{"compound": "ε-Ti2N", "space_group": "P42/mnm", "method": "DFT-PBEsol", "DOS near EF (about ±0.2 eV) [states/eV per atom]": 0.484, "Voigt–Reuss–Hill shear modulus [GPa]": 127.2, "polycrystalline Young's modulus (Hill) [GPa]": 319.6, "elastic constant C11 [GPa]": 322.7, "elastic constant C12 [GPa]": 205.6, "elastic constant C13 [GPa]": 113.2}
{"compound": "NaPbMnH6", "space_group": "F-43m", "method": "DFT (r2SCAN)", "DOS near EF (about ±0.2 eV) [states/eV per atom]": 0.323, "spin polarisation near the Fermi level [%]": -99.98, "highest spin magnetic moment among all atomic sites [μ_B]": 2.276}
{"compound": "NiAu8", "space_group": "I4/mmm", "system": "+2% uniaxial strain along [100], other dimensions held", "method": "BEEF-vdW", "DOS near EF (about ±0.2 eV) [states/eV per atom]": 0.383}
{"compound": "Pd3AgCu2", "space_group": "P-3m1", "method": "WC", "DOS near EF (about ±0.2 eV) [states/eV per atom]": 0.486}